## AcBr<sub>2</sub>H in P6<sub>3</sub>/mmc
r2SCAN+rVV10 results
electron density-of-states effective mass: 0.97 m_e
300 K effective density of conduction-band states N<sub>C</sub>: 2.4e+19 per cm³
energy of the next conduction band above the lowest one: 0.00 eV
hole effective mass: 3.9 m_e
density-of-states mass m<sub>d</sub>* for holes: 7.7 m_e
effective valence band density of states (300 K): 5.4e+20 per cm³

## Ge<sub>2</sub>HgO<sub>8</sub>Ra<sub>3</sub> in P-3m1
DFT (r2SCAN) results
electron density-of-states effective mass: 0.36 m_e
300 K effective density of conduction-band states N<sub>C</sub>: 5.5e+18 per cm³
energy of the next conduction band above the lowest one: 3.29 eV
hole effective mass: 2.3 m_e
density-of-states mass m<sub>d</sub>* for holes: 9.9 m_e
effective valence band density of states (300 K): 7.9e+20 per cm³

## Fr<sub>3</sub>H<sub>2</sub>I in P-3m1
r2SCAN+rVV10 results
electron density-of-states effective mass: 0.45 m_e
300 K effective density of conduction-band states N<sub>C</sub>: 7.5e+18 per cm³
energy of the next conduction band above the lowest one: 1.33 eV
hole effective mass: 1.4 m_e
density-of-states mass m<sub>d</sub>* for holes: 2.7 m_e
effective valence band density of states (300 K): 1.1e+20 per cm³

## BaPr2NiO5 in Immm
r2SCAN+U results
electron density-of-states effective mass: 1.1 m_e
300 K effective density of conduction-band states N<sub>C</sub>: 2.8e+19 per cm³
energy difference from the first conduction band to the next with the same spin: 0.87 eV
hole effective mass: 2.0 m_e
density-of-states mass m<sub>d</sub>* for holes: 5.5 m_e
effective valence band density of states (300 K): 3.2e+20 per cm³

## BaP<sub>3</sub> in C2/m
r2SCAN+rVV10 results
electron density-of-states effective mass: 0.78 m_e
300 K effective density of conduction-band states N<sub>C</sub>: 1.7e+19 per cm³
energy of the next conduction band above the lowest one: 0.90 eV
hole effective mass: 0.93 m_e
density-of-states mass m<sub>d</sub>* for holes: 2.1 m_e
effective valence band density of states (300 K): 7.5e+19 per cm³

## PtRu2O6 in P-3m1
DFT (r2SCAN) results
electron density-of-states effective mass: 2.2 m_e
300 K effective density of conduction-band states N<sub>C</sub>: 8.1e+19 per cm³
energy difference from the first conduction band to the next with the same spin: 0.09 eV
hole effective mass: 2.3 m_e
density-of-states mass m<sub>d</sub>* for holes: 4.2 m_e
effective valence band density of states (300 K): 2.1e+20 per cm³

## Sr3Po2Se in P-3m1
r2SCAN+rVV10 results
electron density-of-states effective mass: 0.94 m_e
300 K effective density of conduction-band states N<sub>C</sub>: 2.3e+19 per cm³
energy of the next conduction band above the lowest one: 1.31 eV
hole effective mass: 0.60 m_e
density-of-states mass m<sub>d</sub>* for holes: 0.97 m_e
effective valence band density of states (300 K): 2.4e+19 per cm³

## CrEuHO<sub>5</sub> in P2<sub>1</sub>/c
DFT (r2SCAN) results
electron density-of-states effective mass: 9.1 m_e
300 K effective density of conduction-band states N<sub>C</sub>: 6.8e+20 per cm³
energy difference from the first conduction band to the next with the same spin: 0.00 eV
ΔE from CBM to opposite-spin CBM: 2.22 eV
hole effective mass: 32 m_e
density-of-states mass m<sub>d</sub>* for holes: 15 m_e

## Ba<sub>8</sub>FeNb<sub>6</sub>O<sub>24</sub> in C2/m
r2SCAN+U results
electron density-of-states effective mass: 2.8 m_e
300 K effective density of conduction-band states N<sub>C</sub>: 1.2e+20 per cm³
energy difference from the first conduction band to the next with the same spin: 0.00 eV
hole effective mass: 8.3 m_e
density-of-states mass m<sub>d</sub>* for holes: 5.9 m_e
effective valence band density of states (300 K): 3.6e+20 per cm³

## LiNaNpS<sub>3</sub> in P2<sub>1</sub>/m
DFT (r2SCAN) results
electron density-of-states effective mass: 19 m_e
300 K effective density of conduction-band states N<sub>C</sub>: 2.1e+21 per cm³
energy difference from the first conduction band to the next with the same spin: 0.00 eV
hole effective mass: 9.8 m_e
density-of-states mass m<sub>d</sub>* for holes: 12 m_e
effective valence band density of states (300 K): 1.1e+21 per cm³

## AgLiTe<sub>4</sub>Y<sub>2</sub> in P2/m
r2SCAN+rVV10 results
electron density-of-states effective mass: 0.71 m_e
300 K effective density of conduction-band states N<sub>C</sub>: 1.5e+19 per cm³
energy of the next conduction band above the lowest one: 0.04 eV
hole effective mass: 0.40 m_e
density-of-states mass m<sub>d</sub>* for holes: 1.0 m_e
effective valence band density of states (300 K): 2.6e+19 per cm³

## Na<sub>4</sub>NpS<sub>8</sub>Y<sub>3</sub> in R-3m
DFT (r2SCAN) results
electron density-of-states effective mass: 0.82 m_e
300 K effective density of conduction-band states N<sub>C</sub>: 1.9e+19 per cm³
energy difference from the first conduction band to the next with the same spin: 0.00 eV
ΔE from CBM to opposite-spin CBM: 0.14 eV
hole effective mass: 2.1 m_e
density-of-states mass m<sub>d</sub>* for holes: 4.0 m_e

## C<sub>19</sub>H<sub>14</sub>F<sub>3</sub>N<sub>3</sub> in P-1
r2SCAN+rVV10 results
electron density-of-states effective mass: 6.2 m_e
300 K effective density of conduction-band states N<sub>C</sub>: 3.9e+20 per cm³
energy of the next conduction band above the lowest one: 0.22 eV
hole effective mass: 17 m_e
density-of-states mass m<sub>d</sub>* for holes: 9.4 m_e
effective valence band density of states (300 K): 7.3e+20 per cm³

## Tl2BaPuBr8 in P2/m
r2SCAN+rVV10 results
electron density-of-states effective mass: 14 m_e
300 K effective density of conduction-band states N<sub>C</sub>: 1.3e+21 per cm³
energy difference from the first conduction band to the next with the same spin: 0.07 eV
hole effective mass: 3.1 m_e
density-of-states mass m<sub>d</sub>* for holes: 4.9 m_e
effective valence band density of states (300 K): 2.7e+20 per cm³

## Ag<sub>3</sub>La<sub>3</sub>Sb<sub>4</sub> in I-43d
r2SCAN+rVV10 results
electron density-of-states effective mass: 0.50 m_e
300 K effective density of conduction-band states N<sub>C</sub>: 9e+18 per cm³
energy of the next conduction band above the lowest one: 0.00 eV
hole effective mass: 1.0 m_e
density-of-states mass m<sub>d</sub>* for holes: 5.0 m_e
effective valence band density of states (300 K): 2.8e+20 per cm³

## Bi<sub>4</sub>MnSe<sub>7</sub> in C2/m
r2SCAN+rVV10 results
electron density-of-states effective mass: 0.22 m_e
300 K effective density of conduction-band states N<sub>C</sub>: 2.6e+18 per cm³
energy difference from the first conduction band to the next with the same spin: 0.36 eV
hole effective mass: 1.2 m_e
density-of-states mass m<sub>d</sub>* for holes: 2.1 m_e
effective valence band density of states (300 K): 7.4e+19 per cm³

## La<sub>2</sub>Li<sub>3</sub>PuSe<sub>6</sub> in C2/m
r2SCAN+rVV10 results
electron density-of-states effective mass: 12 m_e
300 K effective density of conduction-band states N<sub>C</sub>: 1e+21 per cm³
energy difference from the first conduction band to the next with the same spin: 0.00 eV
ΔE from CBM to opposite-spin CBM: 0.48 eV
hole effective mass: 41 m_e
density-of-states mass m<sub>d</sub>* for holes: 9.1 m_e

## C<sub>3</sub>H<sub>2</sub>F<sub>3</sub>N in P2<sub>1</sub>2<sub>1</sub>2<sub>1</sub>
r2SCAN+rVV10 results
electron density-of-states effective mass: 5.9 m_e
300 K effective density of conduction-band states N<sub>C</sub>: 3.6e+20 per cm³
energy of the next conduction band above the lowest one: 0.00 eV
hole effective mass: 18 m_e
density-of-states mass m<sub>d</sub>* for holes: 19 m_e
effective valence band density of states (300 K): 2.1e+21 per cm³

## Rb<sub>3</sub>S<sub>2</sub>TaTe<sub>2</sub> in Fmm2
r2SCAN+rVV10 results
electron density-of-states effective mass: 1.2 m_e
300 K effective density of conduction-band states N<sub>C</sub>: 3.3e+19 per cm³
energy of the next conduction band above the lowest one: 0.19 eV
hole effective mass: 1.1 m_e
density-of-states mass m<sub>d</sub>* for holes: 1.8 m_e
effective valence band density of states (300 K): 6e+19 per cm³

## Cl<sub>6</sub>PbRbSc in P-31c
r2SCAN+rVV10 results
electron density-of-states effective mass: 35 m_e
300 K effective density of conduction-band states N<sub>C</sub>: 5.3e+21 per cm³
energy of the next conduction band above the lowest one: 0.00 eV
hole effective mass: 14 m_e
density-of-states mass m<sub>d</sub>* for holes: 20 m_e
effective valence band density of states (300 K): 2.3e+21 per cm³

## CsPbF3 in R3c
DFT (r2SCAN) results
electron density-of-states effective mass: 2.1 m_e
300 K effective density of conduction-band states N<sub>C</sub>: 7.4e+19 per cm³
energy of the next conduction band above the lowest one: 0.00 eV
hole effective mass: 0.72 m_e
density-of-states mass m<sub>d</sub>* for holes: 0.70 m_e
effective valence band density of states (300 K): 1.5e+19 per cm³

## BrCl<sub>3</sub>CrRb<sub>2</sub> in Aea2
r2SCAN+U+rVV10 results
electron density-of-states effective mass: 4.7 m_e
300 K effective density of conduction-band states N<sub>C</sub>: 2.6e+20 per cm³
energy difference from the first conduction band to the next with the same spin: 0.00 eV
ΔE from CBM to opposite-spin CBM: 1.88 eV
hole effective mass: 1.5 m_e
density-of-states mass m<sub>d</sub>* for holes: 4.8 m_e

## H<sub>2</sub>I<sub>4</sub>Pd in P-1
r2SCAN+rVV10 results
electron density-of-states effective mass: 2.9 m_e
300 K effective density of conduction-band states N<sub>C</sub>: 1.2e+20 per cm³
energy of the next conduction band above the lowest one: 2.63 eV
hole effective mass: 1.4 m_e
density-of-states mass m<sub>d</sub>* for holes: 2.6 m_e
effective valence band density of states (300 K): 1.1e+20 per cm³

## C15H15FN4O2S2 in P-1
r2SCAN+rVV10 results
electron density-of-states effective mass: 7.1 m_e
300 K effective density of conduction-band states N<sub>C</sub>: 4.8e+20 per cm³
energy of the next conduction band above the lowest one: 0.20 eV
density-of-states mass m<sub>d</sub>* for holes: 14 m_e
effective valence band density of states (300 K): 1.3e+21 per cm³
splitting of the top two valence bands: 0.04 eV

## CF4 in C2/c
r2SCAN+rVV10 results
electron density-of-states effective mass: 0.66 m_e
300 K effective density of conduction-band states N<sub>C</sub>: 1.3e+19 per cm³
energy of the next conduction band above the lowest one: 2.44 eV
hole effective mass: 17 m_e
density-of-states mass m<sub>d</sub>* for holes: 30 m_e
effective valence band density of states (300 K): 4.1e+21 per cm³

## Al2Mo3O12 in Pbcn
DFT (r2SCAN) results
electron density-of-states effective mass: 10 m_e
300 K effective density of conduction-band states N<sub>C</sub>: 8.5e+20 per cm³
energy of the next conduction band above the lowest one: 0.00 eV
hole effective mass: 4.6 m_e
density-of-states mass m<sub>d</sub>* for holes: 4.2 m_e
effective valence band density of states (300 K): 2.1e+20 per cm³

## F<sub>8</sub>FeLi<sub>5</sub> in Cmmm
r2SCAN+U results
electron density-of-states effective mass: 48 m_e
300 K effective density of conduction-band states N<sub>C</sub>: 8.3e+21 per cm³
energy difference from the first conduction band to the next with the same spin: 0.01 eV
density-of-states mass m<sub>d</sub>* for holes: 26 m_e
effective valence band density of states (300 K): 3.3e+21 per cm³
energy offset ΔE to the next same-spin valence band: 0.16 eV

## H<sub>3</sub>NaNi in Pm-3m
DFT (r2SCAN) results
electron density-of-states effective mass: 1.9 m_e
300 K effective density of conduction-band states N<sub>C</sub>: 6.7e+19 per cm³
energy difference from the first conduction band to the next with the same spin: 4.13 eV
hole effective mass: 0.41 m_e
density-of-states mass m<sub>d</sub>* for holes: 6.9 m_e
effective valence band density of states (300 K): 4.6e+20 per cm³

## CdGe<sub>2</sub>Na<sub>4</sub>Se<sub>6</sub> in C2
DFT (r2SCAN) results
electron density-of-states effective mass: 1.4 m_e
300 K effective density of conduction-band states N<sub>C</sub>: 4.1e+19 per cm³
energy of the next conduction band above the lowest one: 0.73 eV
hole effective mass: 2.6 m_e
density-of-states mass m<sub>d</sub>* for holes: 4.2 m_e
effective valence band density of states (300 K): 2.2e+20 per cm³

## AuNa<sub>5</sub>O<sub>2</sub>Se in P4/mmm
DFT (r2SCAN) results
electron density-of-states effective mass: 1.6 m_e
300 K effective density of conduction-band states N<sub>C</sub>: 5e+19 per cm³
energy of the next conduction band above the lowest one: 1.98 eV
hole effective mass: 2.1 m_e
density-of-states mass m<sub>d</sub>* for holes: 3.4 m_e
effective valence band density of states (300 K): 1.6e+20 per cm³

## NaCaOF in P4/mmm
DFT (r2SCAN) results
electron density-of-states effective mass: 0.49 m_e
300 K effective density of conduction-band states N<sub>C</sub>: 8.6e+18 per cm³
energy of the next conduction band above the lowest one: 0.74 eV
hole effective mass: 1.3 m_e
density-of-states mass m<sub>d</sub>* for holes: 5.0 m_e
effective valence band density of states (300 K): 2.8e+20 per cm³

## Al<sub>2</sub>MgO<sub>4</sub> in R3m
DFT (r2SCAN) results
electron density-of-states effective mass: 0.59 m_e
300 K effective density of conduction-band states N<sub>C</sub>: 1.1e+19 per cm³
energy of the next conduction band above the lowest one: 0.54 eV
hole effective mass: 6.9 m_e
density-of-states mass m<sub>d</sub>* for holes: 10 m_e
effective valence band density of states (300 K): 8.5e+20 per cm³